Computed values

compound; space group; functional; result
GaSnSe3; P-31m; PBEsol+D3(BJ); "cell volume (Z = 2) 239.9 Å³; volume per atom 23.99 Å³"
ordered Hf0.5Zr2.5N2; C2/m; DFT (r2SCAN); unit cell volume (20 atoms) 289.4 Å³
In2O2(CO3); P1; hybrid DFT (HSE06); "conventional cell volume (Z = 1) 101.7 Å³; volume per atom 12.71 Å³"
Ru2CoNiAl4; P4mm; hybrid DFT (HSE06); "unit-cell volume 99.10 Å³; number of atoms in the cell 8"
Hf3TiS5Se3; P3m1; rev-vdW-DF2; volume of the conventional unit cell (12 atoms) 267.0 Å³
In3P2As; P3m1; PET-OMAD-S (machine-learned potential); "cell volume V 157.9 Å³; number of atoms in the cell 6"
Mo2AlN3; R32; MS2; volume of the unit cell (hexagonal axes, Z = 6) 344.0 Å³
WO3; P63; r2SCAN-L; "conventional cell volume 96.82 Å³; number of atoms in the cell 8; volume per atom 12.10 Å³"
CaAl2Si2; P-3m1; PET-MAD-S 1.6 (machine-learned potential); volume of the conventional unit cell (5 atoms) 105.9 Å³
BiVO4; Pbcn; DFT (r2SCAN); "unit cell volume 319.3 Å³; number of atoms in the cell 24"
Ba2FePbS6; P4/mmm; MACE-MPA-0 (machine-learned potential); "cell volume V 253.1 Å³; number of formula units Z 1; volume per atom 25.31 Å³"
LiLa4AuO8; Cmmm; SevenNet-0+D3(BJ) (machine-learned potential); unit cell volume (28 atoms) 393.1 Å³
ZrIrGa4; Cmcm; DFT (r2SCAN); "volume of the unit cell 405.4 Å³; number of formula units Z 4; volume per atom 16.89 Å³"
Ge2SbTe2Se; Pm; rVV10; "volume of the unit cell 362.1 Å³; number of atoms in the cell 12"
Mg4IrRhGe2; P-6m2; DFT-PBEsol; conventional cell volume (Z = 1) 137.1 Å³
TaSi4C5; P3m1; DFT-PBEsol; cell volume V (Z = 1) 110.9 Å³
Be2Nb2O7; C2/c; hybrid DFT (HSE06); unit cell volume (44 atoms) 438.7 Å³
Y2ReRu2; Immm; DFT (LDA); cell volume V (10 atoms) 192.1 Å³
Ta2MoO8; Cmm2; DFT-PBEsol; "unit cell volume 303.7 Å³; number of atoms in the cell 22; volume per atom 13.80 Å³"
Cd4Cu; I4/mmm; hybrid DFT (HSE06); "volume of the unit cell 196.7 Å³; number of atoms in the cell 10; volume per atom 19.67 Å³"
MoInO4; Cmmm; PET-OMat-S (machine-learned potential); "conventional cell volume (Z = 2) 149.7 Å³; volume per atom 12.47 Å³"
Sr3Rh2Ga9; Immm; DFT (r2SCAN); cell volume V (28 atoms) 568.1 Å³
SnC; R3m; r2SCAN50; "unit cell volume (hexagonal axes) 2590 Å³; number of formula units Z 84"
Ba4Cu4TeSSe4; P-1; DFT-PBEsol; volume of the unit cell (14 atoms) 345.6 Å³